scheelite hafnium germanate by r2SCAN -> axial thermal expansivity (1/a)(da/dT) at 300 K 3.4 ×10⁻⁶ K⁻¹, thermal expansion coefficient along the b axis at 300 K 3.4 ×10⁻⁶ K⁻¹, linear thermal expansion coefficient along the c axis at 300 K 7.2 ×10⁻⁶ K⁻¹
PdNiGe (P4/nmm, No. 129) by r2SCAN -> axial thermal expansivity (1/a)(da/dT) at 300 K 12.1 ×10⁻⁶ K⁻¹, thermal expansion coefficient along the b axis at 300 K 12.1 ×10⁻⁶ K⁻¹, linear thermal expansion coefficient along the c axis at 300 K 12.3 ×10⁻⁶ K⁻¹
Ti$_{5}$Ge$_{3}$O (P6$_{3}$/mcm, No. 193) by r2SCAN -> axial thermal expansivity (1/a)(da/dT) at 300 K 7.4 ×10⁻⁶ K⁻¹, thermal expansion coefficient along the b axis at 300 K 7.4 ×10⁻⁶ K⁻¹, linear thermal expansion coefficient along the c axis at 300 K 15.5 ×10⁻⁶ K⁻¹